crystal	symmetry	functional	result
AgO<sub>6</sub>Ta<sub>2</sub>	No. 12	r²SCAN	size of the spin moment per silver atom with spin-orbit interaction included 0.43 μB
CeO<sub>6</sub>Sr<sub>2</sub>Ta	No. 14	r²SCAN+U	size of the spin moment per cerium atom with spin-orbit interaction included 0.92 μB; total spin moment (SOC included) 0.99 μB per formula unit
Br<sub>4</sub>F<sub>2</sub>Rb<sub>2</sub>W	No. 12	r²SCAN+U+rVV10	size of the spin moment per tungsten atom with spin-orbit interaction included 0.85 μB
SnTi<sub>2</sub>	No. 63	r²SCAN	size of the spin moment per titanium atom with spin-orbit interaction included 0.74 μB
Sn<sub>4</sub>Ti<sub>6</sub>Y	No. 166	r²SCAN	size of the spin moment per titanium atom with spin-orbit interaction included 0.87 μB; total spin moment (SOC included) 6.47 μB per formula unit
Li<sub>3</sub>MnNp<sub>3</sub>Se<sub>8</sub>	No. 166	r²SCAN	size of the spin moment per manganese atom with spin-orbit interaction included 4.17 μB; size of the spin moment per neptunium atom with spin-orbit interaction included 3.32 μB; total spin moment (SOC included) 14.64 μB per formula unit
AmO<sub>6</sub>OsRa<sub>2</sub>	No. 225	r²SCAN	size of the spin moment per americium atom with spin-orbit interaction included 4.89 μB; size of the spin moment per osmium atom with spin-orbit interaction included 1.21 μB; total spin moment (SOC included) 2.92 μB per formula unit
Ac<sub>2</sub>NaO<sub>6</sub>Pt	No. 14	r²SCAN	size of the spin moment per platinum atom with spin-orbit interaction included 0.23 μB; total spin moment (SOC included) 0.70 μB per formula unit
Bi<sub>2</sub>Ca<sub>2</sub>Eu<sub>2</sub>O	No. 139	r²SCAN+rVV10	size of the spin moment per europium atom with spin-orbit interaction included 6.60 μB
BaNiPaS<sub>3</sub>	No. 63	r²SCAN	size of the spin moment per protactinium atom with spin-orbit interaction included 0.63 μB
Na4MnSn3S8	R-3m	r²SCAN	size of the spin moment per manganese atom with spin-orbit interaction included 4.37 μB
NaO<sub>8</sub>PuW<sub>2</sub>	No. 82	r²SCAN	size of the spin moment per plutonium atom with spin-orbit interaction included 4.30 μB; total spin moment (SOC included) 4.87 μB per formula unit
FeTe2O5	Pna21	r²SCAN+U	size of the spin moment per iron atom with spin-orbit interaction included 3.48 μB
Ta2FeCo3	R-3m	r²SCAN	size of the spin moment per tantalum atom with spin-orbit interaction included 0.16 μB; size of the spin moment per iron atom with spin-orbit interaction included 2.57 μB; size of the spin moment per cobalt atom with spin-orbit interaction included 1.57 μB; total spin moment (SOC included) 7.26 μB per formula unit
CeSnOSe2	P4/nmm	r²SCAN+rVV10	size of the spin moment per cerium atom with spin-orbit interaction included 0.58 μB; total spin moment (SOC included) 0.58 μB per formula unit
Cr<sub>2</sub>IrRh<sub>6</sub>	No. 12	r²SCAN	size of the spin moment per chromium atom with spin-orbit interaction included 2.65 μB; size of the spin moment per rhodium atom with spin-orbit interaction included 0.40 μB; size of the spin moment per iridium atom with spin-orbit interaction included 0.38 μB; total spin moment (SOC included) 2.93 μB per formula unit